First-principles data

| Compound | Symmetry | Method | Result |
|---|---|---|---|
| orthorhombic MoAlB₃ | Cmcm, orthorhombic | r²SCAN | share of sunlight that a flat surface absorbs 41 %; plasmonic quality −ε1/ε2 at 450 nm 0.00; reflectance at 450 nm 48 %; contrast of the reflectance between polarisations at 450 nm 4 points |
| orthorhombic MgZnGa | Pnma, orthorhombic | r²SCAN | share of sunlight that a flat surface absorbs 29 %; plasmonic quality −ε1/ε2 at 250 nm 2.53; reflectance at 250 nm 79 %; transmittance of daylight through a film 10 nm thick 11 %; contrast of the reflectance between polarisations at 250 nm 5 points |
| tetragonal LiIn₃ | I4/mmm, tetragonal | r²SCAN | share of sunlight that a flat surface absorbs 18 %; plasmonic quality −ε1/ε2 at 300 nm 2.87; reflectance at 300 nm 82 %; transmittance of daylight through a film 10 nm thick 14 %; contrast of the reflectance between polarisations at 300 nm 4 points |
| cubic MgPd₂Ga | Fm3̄m, cubic | r²SCAN | share of sunlight that a flat surface absorbs 25 %; plasmonic quality −ε1/ε2 at 633 nm 2.00; reflectance at 633 nm 75 %; transmittance of daylight through a film 10 nm thick 60 % |
| rhombohedral BaBiPo₈ | R3̄m, rhombohedral | r2SCAN+rVV10 | share of sunlight that a flat surface absorbs 21 %; plasmonic quality −ε1/ε2 at 532 nm 5.12; reflectance at 532 nm 92 %; transmittance of daylight through a film 10 nm thick 20 %; contrast of the reflectance between polarisations at 532 nm 4 points |
| MoSe2S2 | R-3 | r²SCAN | share of sunlight that a flat surface absorbs 68 %; transmittance of daylight through a film 200 nm thick 0.0 %; ratio of the second-greatest to the greatest of the three principal plasma energies 1; reflectance at 555 nm 31 %; plasmonic quality −ε1/ε2 at 555 nm 0.00; contrast of the reflectance between polarisations at 555 nm 17 points |
| trigonal Sn₅Sb₄Te₃ | P3m1, trigonal | r2SCAN+rVV10 | share of sunlight that a flat surface absorbs 24 %; plasmonic quality −ε1/ε2 at 633 nm 0.67; reflectance at 633 nm 74 %; transmittance of daylight through a film 10 nm thick 12 %; contrast of the reflectance between polarisations at 633 nm 1 points; mean ε2 of the transitions between bands from 800 to 2500 nm 61.1 |
| hexagonal BaRh₄Sn₆ | P6̄m2, hexagonal | r²SCAN | share of sunlight that a flat surface absorbs 42 %; plasmonic quality −ε1/ε2 at 633 nm 0.03; reflectance at 633 nm 50 %; transmittance of daylight through a film 10 nm thick 31 %; contrast of the reflectance between polarisations at 633 nm 5 points; mean ε2 of the transitions between bands from 800 to 2500 nm 45.3 |
| orthorhombic Ca₂Pd₂Cd | Immm, orthorhombic | r²SCAN | share of sunlight that a flat surface absorbs 38 %; plasmonic quality −ε1/ε2 at 633 nm 0.39; reflectance at 633 nm 52 %; transmittance of daylight through a film 10 nm thick 41 %; contrast of the reflectance between polarisations at 633 nm 11 points; ratio of the second-greatest to the greatest of the three principal plasma energies 0.80 |
| monoclinic Au₅Cd | C2/m, monoclinic | r²SCAN | share of sunlight that a flat surface absorbs 18 %; plasmonic quality −ε1/ε2 at 633 nm 5.29; reflectance at 633 nm 91 %; transmittance of daylight through a film 10 nm thick 60 %; contrast of the reflectance between polarisations at 633 nm 2 points; ratio of the second-greatest to the greatest of the three principal plasma energies 0.98 |
| orthorhombic CsTh₂Se₆ | Immm, orthorhombic | r2SCAN+rVV10 | share of sunlight that a flat surface absorbs 63 %; plasmonic quality −ε1/ε2 at 633 nm 0.00; reflectance at 633 nm 34 %; contrast of the reflectance between polarisations at 633 nm 41 points |
| orthorhombic MgCuAl | Cmcm, orthorhombic | r²SCAN | share of sunlight that a flat surface absorbs 28 %; plasmonic quality −ε1/ε2 at 250 nm 1.24; reflectance at 250 nm 64 %; transmittance of daylight through a film 10 nm thick 12 % |
| Mo3NiB3 | Cmcm | r²SCAN | share of sunlight that a flat surface absorbs 40 %; plasmonic quality −ε1/ε2 at 633 nm 0.00; reflectance at 633 nm 59 %; transmittance of daylight through a film 10 nm thick 17 %; contrast of the reflectance between polarisations at 633 nm 7 points; ratio of the second-greatest to the greatest of the three principal plasma energies 0.97 |
| tetragonal Ni₆SiTe₂ | I4mm, tetragonal | r²SCAN | share of sunlight that a flat surface absorbs 39 %; plasmonic quality −ε1/ε2 at 633 nm 0.50; reflectance at 633 nm 62 %; transmittance of daylight through a film 10 nm thick 33 %; contrast of the reflectance between polarisations at 633 nm 2 points |
| cubic Li₃Zn | Fm3̄m, cubic | r²SCAN | share of sunlight that a flat surface absorbs 12 %; plasmonic quality −ε1/ε2 at 300 nm 0.98; reflectance at 300 nm 49 %; transmittance of daylight through a film 10 nm thick 63 % |
| SrCu | P63/mmc | r²SCAN | share of sunlight that a flat surface absorbs 34 %; plasmonic quality −ε1/ε2 at 633 nm 1.46; reflectance at 633 nm 70 %; transmittance of daylight through a film 10 nm thick 56 % |
| hexagonal Hf₂InB₂ | P6̄m2, hexagonal | r2SCAN+rVV10 | share of sunlight that a flat surface absorbs 49 %; plasmonic quality −ε1/ε2 at 633 nm 0.00; reflectance at 633 nm 46 %; contrast of the reflectance between polarisations at 633 nm 1 points |
| CsCl-type CaPd | Pm3̄m, cubic | r²SCAN | share of sunlight that a flat surface absorbs 31 %; plasmonic quality −ε1/ε2 at 633 nm 1.54; reflectance at 633 nm 75 %; transmittance of daylight through a film 10 nm thick 50 % |
| tetragonal BaCu₆P₂ | P4/mmm, tetragonal | r²SCAN | share of sunlight that a flat surface absorbs 50 %; plasmonic quality −ε1/ε2 at 800 nm 0.00; reflectance at 800 nm 46 %; transmittance of daylight through a film 10 nm thick 36 %; contrast of the reflectance between polarisations at 800 nm 13 points; ratio of the second-greatest to the greatest of the three principal plasma energies 1 |
| cubic Na₂CdBi | Fm3̄m, cubic | r²SCAN | share of sunlight that a flat surface absorbs 38 %; plasmonic quality −ε1/ε2 at 300 nm 0.12; reflectance at 300 nm 33 %; transmittance of daylight through a film 10 nm thick 29 %; contrast of the reflectance between polarisations at 300 nm 0 points; ratio of the second-greatest to the greatest of the three principal plasma energies 1 |
| tetragonal BaMg₄Hg₅ | P4/mmm, tetragonal | r2SCAN+rVV10 | share of sunlight that a flat surface absorbs 17 %; plasmonic quality −ε1/ε2 at 633 nm 2.16; reflectance at 633 nm 86 %; transmittance of daylight through a film 10 nm thick 30 %; contrast of the reflectance between polarisations at 633 nm 6 points |
| orthorhombic YNiAl₂ | Cmcm, orthorhombic | r²SCAN | share of sunlight that a flat surface absorbs 44 %; plasmonic quality −ε1/ε2 at 633 nm 0.05; reflectance at 633 nm 54 %; transmittance of daylight through a film 10 nm thick 24 %; contrast of the reflectance between polarisations at 633 nm 6 points; mean ε2 of the transitions between bands from 800 to 2500 nm 25.8 |
| orthorhombic NaPd₃SnSi | Imm2, orthorhombic | r²SCAN | share of sunlight that a flat surface absorbs 48 %; plasmonic quality −ε1/ε2 at 633 nm 0.12; reflectance at 633 nm 52 %; transmittance of daylight through a film 10 nm thick 31 % |
| tetragonal TiGaAl | I4₁/amd, tetragonal | r²SCAN | share of sunlight that a flat surface absorbs 44 %; plasmonic quality −ε1/ε2 at 633 nm 0.00; reflectance at 633 nm 54 %; transmittance of daylight through a film 10 nm thick 22 %; contrast of the reflectance between polarisations at 633 nm 1 points; mean ε2 of the transitions between bands from 800 to 2500 nm 36.3 |
| orthorhombic CaAgZn | Pnma, orthorhombic | r²SCAN | share of sunlight that a flat surface absorbs 27 %; plasmonic quality −ε1/ε2 at 350 nm 1.19; reflectance at 350 nm 58 %; transmittance of daylight through a film 10 nm thick 31 %; contrast of the reflectance between polarisations at 350 nm 22 points |
| B19 TiPd | - | r²SCAN | share of sunlight that a flat surface absorbs 40 %; plasmonic quality −ε1/ε2 at 633 nm 0.02; reflectance at 633 nm 49 %; transmittance of daylight through a film 10 nm thick 29 %; contrast of the reflectance between polarisations at 633 nm 9 points; ratio of the second-greatest to the greatest of the three principal plasma energies 0.97 |
| hexagonal BaGe₃ | P6₃/mmc, hexagonal | r2SCAN+rVV10 | share of sunlight that a flat surface absorbs 46 %; plasmonic quality −ε1/ε2 at 555 nm 0.00; reflectance at 555 nm 52 %; contrast of the reflectance between polarisations at 555 nm 39 points |
| rhombohedral Li₃AlGe | R3m, rhombohedral | r²SCAN | share of sunlight that a flat surface absorbs 49 %; plasmonic quality −ε1/ε2 at 250 nm 1.36; reflectance at 250 nm 69 %; transmittance of daylight through a film 10 nm thick 18 % |
| 1T-Nb2CS2 | P-3m1 | r2SCAN+rVV10 | share of sunlight that a flat surface absorbs 53 %; plasmonic quality −ε1/ε2 at 633 nm 0.00; reflectance at 633 nm 30 % |
| orthorhombic NaBaRh₄As₄ | Cmmm, orthorhombic | r2SCAN+rVV10 | share of sunlight that a flat surface absorbs 52 %; plasmonic quality −ε1/ε2 at 1550 nm 0.14; reflectance at 1550 nm 61 %; contrast of the reflectance between polarisations at 1550 nm 8 points |
| C15 CaAl₂ | - | r²SCAN | share of sunlight that a flat surface absorbs 33 %; plasmonic quality −ε1/ε2 at 633 nm 0.44; reflectance at 633 nm 58 %; transmittance of daylight through a film 10 nm thick 29 %; contrast of the reflectance between polarisations at 633 nm 0 points; ratio of the second-greatest to the greatest of the three principal plasma energies 1 |
| rhombohedral CsAu₂Zn | R3̄m, rhombohedral | r²SCAN | share of sunlight that a flat surface absorbs 38 %; plasmonic quality −ε1/ε2 at 555 nm 1.91; reflectance at 555 nm 65 %; contrast of the reflectance between polarisations at 555 nm 65 points |